Computed values

r2SCAN+rVV10 run on trigonal AuBi2 in P-3m1 finished: plasma frequency = 7.45 eV, rms Fermi velocity = 11.4 ×10⁵ m/s, resistivity times mean free path = 10.6 ×10⁻¹⁶ Ω m², lowest plasma frequency = 6.63 eV, highest plasma frequency = 7.84 eV, resistivity times mean free path along best axis = 9.81 ×10⁻¹⁶ Ω m²
r2SCAN run on orthorhombic WNiSi in Pnma finished: plasma frequency = 1.99 eV, rms Fermi velocity = 2.55 ×10⁵ m/s, resistivity times mean free path = 34.4 ×10⁻¹⁶ Ω m², lowest plasma frequency = 1.60 eV, highest plasma frequency = 2.33 eV, resistivity times mean free path along best axis = 23.6 ×10⁻¹⁶ Ω m²
r2SCAN run on Ni3C in R-3c finished: plasma frequency = 3.66 eV, rms Fermi velocity = 2.71 ×10⁵ m/s, resistivity times mean free path = 11.1 ×10⁻¹⁶ Ω m², lowest plasma frequency = 3.30 eV, highest plasma frequency = 4.30 eV, resistivity times mean free path along best axis = 9.29 ×10⁻¹⁶ Ω m²
r2SCAN run on orthorhombic YZrSi2 in Amm2 finished: plasma frequency = 3.23 eV, rms Fermi velocity = 4.57 ×10⁵ m/s, resistivity times mean free path = 22.0 ×10⁻¹⁶ Ω m², lowest plasma frequency = 2.32 eV, highest plasma frequency = 4.35 eV, resistivity times mean free path along best axis = 12.3 ×10⁻¹⁶ Ω m²
r2SCAN run on orthorhombic Sr3Zn3Ga2 in Cmcm finished: plasma frequency = 2.96 eV, rms Fermi velocity = 4.11 ×10⁵ m/s, resistivity times mean free path = 24.8 ×10⁻¹⁶ Ω m², lowest plasma frequency = 2.03 eV, highest plasma frequency = 3.60 eV, resistivity times mean free path along best axis = 16.4 ×10⁻¹⁶ Ω m²
r2SCAN run on Y3Pd4Zn2 in C2/m finished: plasma frequency = 3.90 eV, rms Fermi velocity = 4.59 ×10⁵ m/s, resistivity times mean free path = 15.8 ×10⁻¹⁶ Ω m², lowest plasma frequency = 3.23 eV, highest plasma frequency = 4.51 eV, resistivity times mean free path along best axis = 12.1 ×10⁻¹⁶ Ω m²
r2SCAN run on orthorhombic LuZn2 in Imma finished: plasma frequency = 4.78 eV, rms Fermi velocity = 6.12 ×10⁵ m/s, resistivity times mean free path = 13.9 ×10⁻¹⁶ Ω m², lowest plasma frequency = 4.13 eV, highest plasma frequency = 5.46 eV, resistivity times mean free path along best axis = 11.8 ×10⁻¹⁶ Ω m²
r2SCAN run on LaPd5Ag2 in I4/mmm finished: plasma frequency = 3.79 eV, rms Fermi velocity = 6.36 ×10⁵ m/s, resistivity times mean free path = 23.5 ×10⁻¹⁶ Ω m², lowest plasma frequency = 3.69 eV, highest plasma frequency = 3.98 eV, resistivity times mean free path along best axis = 22.2 ×10⁻¹⁶ Ω m²
r2SCAN run on tetragonal MgPt2Au in I4/mmm finished: plasma frequency = 5.86 eV, rms Fermi velocity = 7.36 ×10⁵ m/s, resistivity times mean free path = 11.0 ×10⁻¹⁶ Ω m², lowest plasma frequency = 5.85 eV, highest plasma frequency = 5.87 eV, resistivity times mean free path along best axis = 10.9 ×10⁻¹⁶ Ω m²
r2SCAN run on CrNi14Ir in Amm2 finished: plasma frequency = 4.12 eV, rms Fermi velocity = 2.55 ×10⁵ m/s, resistivity times mean free path = 9.30 ×10⁻¹⁶ Ω m², lowest plasma frequency = 3.56 eV, highest plasma frequency = 4.73 eV, resistivity times mean free path along best axis = 7.76 ×10⁻¹⁶ Ω m²
r2SCAN run on tetragonal Ca2Ag3ZnAl4 in P-4m2 finished: plasma frequency = 6.12 eV, rms Fermi velocity = 8.28 ×10⁵ m/s, resistivity times mean free path = 11.2 ×10⁻¹⁶ Ω m², lowest plasma frequency = 5.71 eV, highest plasma frequency = 6.32 eV, resistivity times mean free path along best axis = 10.2 ×10⁻¹⁶ Ω m²
r2SCAN run on orthorhombic TaV6Ru5 in Immm finished: plasma frequency = 4.14 eV, rms Fermi velocity = 3.16 ×10⁵ m/s, resistivity times mean free path = 10.1 ×10⁻¹⁶ Ω m², lowest plasma frequency = 4.01 eV, highest plasma frequency = 4.34 eV, resistivity times mean free path along best axis = 9.16 ×10⁻¹⁶ Ω m²
r2SCAN run on orthorhombic Sr3Ni4Ge4 in Immm finished: plasma frequency = 3.37 eV, rms Fermi velocity = 3.95 ×10⁵ m/s, resistivity times mean free path = 18.4 ×10⁻¹⁶ Ω m², lowest plasma frequency = 1.92 eV, highest plasma frequency = 4.32 eV, resistivity times mean free path along best axis = 11.8 ×10⁻¹⁶ Ω m²
r2SCAN run on orthorhombic BaCa4Pd2 in Ima2 finished: plasma frequency = 2.00 eV, rms Fermi velocity = 2.82 ×10⁵ m/s, resistivity times mean free path = 38.1 ×10⁻¹⁶ Ω m², lowest plasma frequency = 1.52 eV, highest plasma frequency = 2.43 eV, resistivity times mean free path along best axis = 28.3 ×10⁻¹⁶ Ω m²
r2SCAN run on orthorhombic VCoRuIr in Pmmm finished: plasma frequency = 4.61 eV, rms Fermi velocity = 3.38 ×10⁵ m/s, resistivity times mean free path = 8.72 ×10⁻¹⁶ Ω m², lowest plasma frequency = 4.18 eV, highest plasma frequency = 4.87 eV, resistivity times mean free path along best axis = 7.56 ×10⁻¹⁶ Ω m²
r2SCAN run on tetragonal LaPt3Ge in P4mm finished: plasma frequency = 4.40 eV, rms Fermi velocity = 4.77 ×10⁵ m/s, resistivity times mean free path = 13.7 ×10⁻¹⁶ Ω m², lowest plasma frequency = 3.92 eV, highest plasma frequency = 5.23 eV, resistivity times mean free path along best axis = 10.7 ×10⁻¹⁶ Ω m²
r2SCAN run on TiVAs in Pnma finished: plasma frequency = 2.57 eV, rms Fermi velocity = 2.87 ×10⁵ m/s, resistivity times mean free path = 23.1 ×10⁻¹⁶ Ω m², lowest plasma frequency = 2.33 eV, highest plasma frequency = 2.69 eV, resistivity times mean free path along best axis = 21.1 ×10⁻¹⁶ Ω m²
r2SCAN+U run on monoclinic BaCu2RhF8 in C2/m finished: plasma frequency = 0.70 eV, rms Fermi velocity = 0.68 ×10⁵ m/s, resistivity times mean free path = 77.3 ×10⁻¹⁶ Ω m², lowest plasma frequency = 0.24 eV, highest plasma frequency = 0.97 eV, resistivity times mean free path along best axis = 44.5 ×10⁻¹⁶ Ω m²
r2SCAN run on tetragonal CaY2In2 in P4/mbm finished: plasma frequency = 2.65 eV, rms Fermi velocity = 3.76 ×10⁵ m/s, resistivity times mean free path = 28.8 ×10⁻¹⁶ Ω m², lowest plasma frequency = 1.74 eV, highest plasma frequency = 3.86 eV, resistivity times mean free path along best axis = 14.7 ×10⁻¹⁶ Ω m²
r2SCAN run on hexagonal CaPdP in P-6m2 finished: plasma frequency = 5.18 eV, rms Fermi velocity = 6.79 ×10⁵ m/s, resistivity times mean free path = 14.9 ×10⁻¹⁶ Ω m², lowest plasma frequency = 0.70 eV, highest plasma frequency = 6.32 eV, resistivity times mean free path along best axis = 10.0 ×10⁻¹⁶ Ω m²
r2SCAN run on Y4PdPt2 in R-3m finished: plasma frequency = 3.94 eV, rms Fermi velocity = 4.29 ×10⁵ m/s, resistivity times mean free path = 14.3 ×10⁻¹⁶ Ω m², lowest plasma frequency = 3.67 eV, highest plasma frequency = 4.07 eV, resistivity times mean free path along best axis = 13.6 ×10⁻¹⁶ Ω m²
r2SCAN run on tetragonal ScZr2AuN in P4/mmm finished: plasma frequency = 3.19 eV, rms Fermi velocity = 4.70 ×10⁵ m/s, resistivity times mean free path = 23.9 ×10⁻¹⁶ Ω m², lowest plasma frequency = 2.34 eV, highest plasma frequency = 3.54 eV, resistivity times mean free path along best axis = 19.8 ×10⁻¹⁶ Ω m²
r2SCAN run on hexagonal LaMg4Zn in P-62m finished: plasma frequency = 2.93 eV, rms Fermi velocity = 4.68 ×10⁵ m/s, resistivity times mean free path = 28.3 ×10⁻¹⁶ Ω m², lowest plasma frequency = 1.92 eV, highest plasma frequency = 4.29 eV, resistivity times mean free path along best axis = 13.9 ×10⁻¹⁶ Ω m²
r2SCAN run on CoIrCuGe in F-43m finished: plasma frequency = 4.92 eV, rms Fermi velocity = 6.66 ×10⁵ m/s, resistivity times mean free path = 13.8 ×10⁻¹⁶ Ω m²